Simulation summary

Crystal & Symmetry & Functional & Result \\
\hline
ZrSi2O6 & C222, No. 21 & GGA-PBEsol & cell volume V 309.3 Å³; number of atoms in the cell 18; volume per atom 17.19 Å³ \\
Be6TeS5 & P3m1, No. 156 & r2SCAN meta-GGA & unit cell volume (Z = 1) 189.0 Å³ \\
CaGeSi & Imma, No. 74 & PET-OMAD-S (machine-learned potential) & cell volume V 232.0 Å³; number of atoms in the cell 12; volume per atom 19.33 Å³ \\
Sn2Pb5Si & P3m1 & rSCAN & cell volume V 297.3 Å³; number of formula units Z 1 \\
Ca3BN3 & P4/mmm & GGA-PBE & unit cell volume 103.8 Å³; number of atoms in the cell 7 \\
ε-FeSi & - & GGA-PBEsol & volume of the conventional unit cell (Z = 4) 86.51 Å³; volume per atom 10.81 Å³ \\
CsRbLi2Sn2S4 & Cm, No. 8 & r2SCAN meta-GGA & volume of the unit cell 568.9 Å³; number of formula units Z 2 \\
B8 AlP & - & GFN1-xTB (tight binding) & cell volume 70.21 Å³; number of formula units Z 2 \\
Hg5S3Se2 & Cm, No. 8 & r2SCAN meta-GGA & unit cell volume 550.4 Å³; number of formula units Z 2; volume per atom 27.52 Å³ \\
In2Ga3Al3Sb8 & P3m1 & r2SCAN meta-GGA & unit cell volume 490.7 Å³; number of formula units Z 1; volume per atom 30.67 Å³ \\
BaIr & R-3m & GGA-PBEsol & cell volume (hexagonal axes) 426.6 Å³; number of atoms in the cell 12 \\
Au2ZnGa3 & P4_2/mcm, No. 132 & GGA-PBEsol & conventional cell volume 222.4 Å³; number of formula units Z 2 \\
CsBaAlF6 & F-43m, No. 216 & r2SCAN meta-GGA & unit cell volume 589.0 Å³; number of formula units Z 4 \\
KSmGeSe4 & P21 & r2SCAN meta-GGA & unit-cell volume (Z = 2) 414.1 Å³ \\
Sc5InN6 & C2/m, No. 12 & SevenNet-l3i5 (machine-learned potential) & conventional cell volume 282.6 Å³; number of formula units Z 2 \\
LiPbInCl6 & P-31c, No. 163 & r²SCAN+rVV10 & cell volume (Z = 2) 456.1 Å³; volume per atom 25.34 Å³ \\
KCdTlCl6 & P312, No. 149 & r2SCAN meta-GGA & conventional cell volume (Z = 1) 273.0 Å³ \\
Na4H3F & Pm-3m & GGA-PBEsol & cell volume (Z = 1) 106.9 Å³ \\
Sr2TiMoO6 & P4/mmm, No. 123 & CHGNet 0.3.0 (machine-learned potential) & conventional cell volume 129.6 Å³; number of formula units Z 1 \\
Ga2AsSb & P3m1, No. 156 & SevenNet-l3i5 (machine-learned potential) & unit cell volume 106.7 Å³; number of formula units Z 1 \\
SrMn4(PO4)6 & R-3, No. 148 & HSE06 hybrid DFT & volume of the conventional unit cell (hexagonal axes) 1241 Å³; number of atoms in the cell 105 \\
SrAl2O4 & P21 & SCAN & volume of the conventional unit cell (Z = 4) 380.2 Å³ \\
Li4BaN2 & I4_1/amd, No. 141 & PET-OMAD-S (machine-learned potential) & unit cell volume (28 atoms) 409.2 Å³ \\
MgScPdCu & F-43m, No. 216 & BEEF-vdW & volume of the unit cell (Z = 4) 275.3 Å³; volume per atom 17.21 Å³ \\
Li2IrPt & P-6m2, No. 187 & r2SCAN meta-GGA & conventional cell volume (4 atoms) 53.56 Å³ \\
RuTi2NbN4 & R3m, No. 160 & SevenNet-0 (machine-learned potential) & unit-cell volume (hexagonal axes, 24 atoms) 250.3 Å³ \\
MoIrCo2 & Amm2, No. 38 & GGA-PBEsol & conventional cell volume 196.9 Å³; number of formula units Z 4 \\
BeZnSe2 & I-42d, No. 122 & HSE06 hybrid DFT & unit cell volume (16 atoms) 317.7 Å³ \\
bcc In & - & optB88-vdW & conventional cell volume 56.78 Å³; number of atoms in the cell 2 \\
B2 ScRu & Pm-3m & AM05 & conventional cell volume 31.84 Å³; number of atoms in the cell 2 \\
YV2Ga2 & I4/mmm, No. 139 & PET-OMat-S (machine-learned potential) & volume of the conventional unit cell (10 atoms) 178.2 Å³; volume per atom 17.82 Å³ \\
dhcp La & - & r2SCAN meta-GGA & unit cell volume (4 atoms) 149.0 Å³; volume per atom 37.26 Å³ \\